Simulation summary

tetragonal ZrNbTc2 [P4/mmm]; r2SCAN meta-GGA; unscreened Drude ħω_p: 6.69 eV; minimum Drude plasma frequency over polarization directions: 6.54 eV; first (lowest) plasmon energy: 11.68 eV; percentage of solar radiation absorbed by an opaque slab: 40 %; T_vis of a 10 nm film: 12 %; width of the hyperbolic frequency range: 0.00 eV
tetragonal CaY2Pt2 [P4/mbm]; r2SCAN meta-GGA; unscreened Drude ħω_p: 3.39 eV; minimum Drude plasma frequency over polarization directions: 3.32 eV; first (lowest) plasmon energy: 11.00 eV; plasmonic figure of merit −ε′/ε″ at 633 nm: 0.47; percentage of solar radiation absorbed by an opaque slab: 43 %; T_vis of a 10 nm film: 39 %
hexagonal CaSb [P-62m]; r²SCAN+rVV10; unscreened Drude ħω_p: 3.17 eV; minimum Drude plasma frequency over polarization directions: 1.17 eV; first (lowest) plasmon energy: 12.37 eV; interband transition threshold: 0.35 eV; percentage of solar radiation absorbed by an opaque slab: 62 %
tetragonal LaIrZnGe2 [I-4m2]; r2SCAN meta-GGA; unscreened Drude ħω_p: 3.22 eV; minimum Drude plasma frequency over polarization directions: 3.05 eV; first (lowest) plasmon energy: 15.23 eV; percentage of solar radiation absorbed by an opaque slab: 47 %; T_vis of a 10 nm film: 24 %; width of the hyperbolic frequency range: 0.00 eV
tetragonal Ti2FeGa [P4/mmm]; r2SCAN meta-GGA; unscreened Drude ħω_p: 2.98 eV; minimum Drude plasma frequency over polarization directions: 1.81 eV; first (lowest) plasmon energy: 15.53 eV; percentage of solar radiation absorbed by an opaque slab: 45 %; T_vis of a 10 nm film: 20 %; width of the hyperbolic frequency range: 0.00 eV
TmNiAl4 [Cmcm]; r2SCAN meta-GGA; unscreened Drude ħω_p: 4.45 eV; minimum Drude plasma frequency over polarization directions: 2.85 eV; first (lowest) plasmon energy: 16.04 eV; percentage of solar radiation absorbed by an opaque slab: 38 %; T_vis of a 10 nm film: 17 %; width of the hyperbolic frequency range: 0.00 eV
orthorhombic Ca4Ni4Si3 [Cmcm]; r2SCAN meta-GGA; unscreened Drude ħω_p: 3.65 eV; minimum Drude plasma frequency over polarization directions: 0.93 eV; first (lowest) plasmon energy: 13.67 eV; plasmonic figure of merit −ε′/ε″ at 633 nm: 0.24; percentage of solar radiation absorbed by an opaque slab: 45 %; T_vis of a 10 nm film: 38 %
tetragonal BaYB12 [P4/mmm]; r2SCAN meta-GGA; unscreened Drude ħω_p: 4.01 eV; minimum Drude plasma frequency over polarization directions: 3.26 eV; first (lowest) plasmon energy: 1.51 eV; width of the transparent window on the high-energy side of the plasmon: 0.78 eV; percentage of solar radiation absorbed by an opaque slab: 59 %; T_vis of a 10 nm film: 78 %
orthorhombic Ru3CuAl4 [Pmmm]; r2SCAN meta-GGA; unscreened Drude ħω_p: 4.88 eV; minimum Drude plasma frequency over polarization directions: 4.18 eV; first (lowest) plasmon energy: 21.68 eV; percentage of solar radiation absorbed by an opaque slab: 46 %; T_vis of a 10 nm film: 27 %; width of the hyperbolic frequency range: 0.00 eV
Ta6W5Mo [Immm]; r2SCAN meta-GGA; unscreened Drude ħω_p: 7.54 eV; minimum Drude plasma frequency over polarization directions: 7.36 eV; plasmonic figure of merit −ε′/ε″ at 633 nm: 0.21; percentage of solar radiation absorbed by an opaque slab: 35 %; T_vis of a 10 nm film: 28 %; width of the hyperbolic frequency range: 0.00 eV
orthorhombic ScZr3 [Pmmn]; r2SCAN meta-GGA; unscreened Drude ħω_p: 3.14 eV; minimum Drude plasma frequency over polarization directions: 2.95 eV; first (lowest) plasmon energy: 7.19 eV; plasmonic figure of merit −ε′/ε″ at 633 nm: 0.04; percentage of solar radiation absorbed by an opaque slab: 39 %; T_vis of a 10 nm film: 17 %
rhombohedral Co3Ni2 [R-3m]; r2SCAN meta-GGA; unscreened Drude ħω_p: 7.13 eV; minimum Drude plasma frequency over polarization directions: 6.44 eV; first (lowest) plasmon energy: 11.90 eV; plasmonic figure of merit −ε′/ε″ at 633 nm: 0.51; percentage of solar radiation absorbed by an opaque slab: 27 %; T_vis of a 10 nm film: 20 %